At the r2SCAN+rVV10 level, triclinic C5H8N2O5 (P-1, no. 2) shows a mean Bader effective charge QB of C of 1.16 e, a mean Bader effective charge QB of H of 0.39 e, a mean Bader effective charge QB of O of -1.25 e and a mean Bader effective charge QB of N of -1.31 e.
According to r²SCAN, MgCr2O7 (P21) has a mean Bader effective charge QB of Mg of 1.79 e, a mean Bader effective charge QB of Cr of 2.21 e and a mean Bader effective charge QB of O of -0.89 e.
According to r²SCAN, tetragonal Mg5Rh4Pt (P4/mmm, no. 123) has a mean Bader effective charge QB of Mg of 1.59 e, a mean Bader effective charge QB of Rh of -1.58 e and a mean Bader effective charge QB of Pt of -1.63 e.
According to r²SCAN, monoclinic RbLiBeCl4 (P2_1/m, no. 11) has a mean Bader effective charge QB of Rb of 0.89 e, a mean Bader effective charge QB of Li of 0.92 e, a mean Bader effective charge QB of Be of 1.72 e and a mean Bader effective charge QB of Cl of -0.88 e.
According to r²SCAN, tetragonal Hf2In5 (P4/mbm, no. 127) has a mean Bader effective charge QB of Hf of 1.00 e and a mean Bader effective charge QB of In of -0.40 e.
According to r²SCAN, monoclinic CuCoS4 (P2_1/c, no. 14) has a mean Bader effective charge QB of Cu of 0.66 e, a mean Bader effective charge QB of Co of 0.76 e and a mean Bader effective charge QB of S of -0.35 e.
According to r2SCAN+rVV10, orthorhombic Cs2FeTe2 (Ibam, no. 72) has a mean Bader effective charge QB of Cs of 0.75 e, a mean Bader effective charge QB of Fe of 0.69 e and a mean Bader effective charge QB of Te of -1.10 e.
According to r2SCAN+U, CsRbNpF6 (P-31c) has a mean Bader effective charge QB of Cs of 0.94 e, a mean Bader effective charge QB of Rb of 0.92 e, a mean Bader effective charge QB of Np of 2.77 e and a mean Bader effective charge QB of F of -0.77 e.
At the r2SCAN+rVV10 level, triclinic C5H8N12O5 (P-1, no. 2) shows a mean Bader effective charge QB of C of 1.01 e, a mean Bader effective charge QB of H of 0.51 e, a mean Bader effective charge QB of O of -0.53 e and a mean Bader effective charge QB of N of -0.54 e.
At the r2SCAN+U level, tetragonal SrBiMn2O6 (I4mm, no. 107) shows a mean Bader effective charge QB of Sr of 1.64 e, a mean Bader effective charge QB of Bi of 1.93 e, a mean Bader effective charge QB of Mn of 1.91 e and a mean Bader effective charge QB of O of -1.23 e.
According to r²SCAN, tetragonal In9Ga2Sn (P4/mmm, no. 123) has a mean Bader effective charge QB of In of 0.05 e, a mean Bader effective charge QB of Ga of -0.14 e and a mean Bader effective charge QB of Sn of -0.15 e.
At the r²SCAN level, tetragonal YScPt2 (P4/mmm, no. 123) shows a mean Bader effective charge QB of Y of 1.74 e, a mean Bader effective charge QB of Sc of 1.68 e and a mean Bader effective charge QB of Pt of -1.71 e.